Compound  Space group  Case  Theory  Result
Na3FeO3  P21/c  at 300 K  r2SCAN+U  lattice thermal conductivity (a) 3.3 W/(m K); lattice thermal conductivity (b) 2.3 W/(m K); lattice thermal conductivity (c) 3.6 W/(m K)
In2Se5  I4/m, no. 87  calculated at 300 K  r2SCAN+rVV10  lattice thermal conductivity 2.5 W/(m K); isotopically pure lattice thermal conductivity 2.5 W/(m K); lattice thermal conductivity in 100 nm grains 1.6 W/(m K); lattice thermal diffusivity 1.7 mm²/s; isochoric heat capacity 1.48 MJ/(m³ K); heat capacity weighted anharmonic linewidth percent of frequency 2.8
FeO11P3Si  R-3c, no. 167  calculated at 600 K  r2SCAN+U  lattice thermal conductivity 2.3 W/(m K); isotopically pure lattice thermal conductivity 2.3 W/(m K); lattice thermal conductivity in 100 nm grains 2.1 W/(m K); lattice thermal diffusivity 0.81 mm²/s; isochoric heat capacity 2.83 MJ/(m³ K); heat capacity weighted anharmonic linewidth percent of frequency 3.6
SrCaSn2O6  Pmc21  at 300 K  DFT-r2SCAN  lattice thermal conductivity 4.9 W/(m K); isotopically pure lattice thermal conductivity 5.0 W/(m K); lattice thermal conductivity in 100 nm grains 3.5 W/(m K); lattice thermal diffusivity 1.9 mm²/s; isochoric heat capacity 2.58 MJ/(m³ K); heat capacity weighted anharmonic linewidth percent of frequency 2.3